DFT results

r²SCAN run on Na3Be3SiAs2 in P-6m2 finished: conventional cell volume = 171.0 Å³, number of atoms in the cell = 9
HSE06 run on NaP in P212121 finished: unit-cell volume (16 atoms) = 341.6 Å³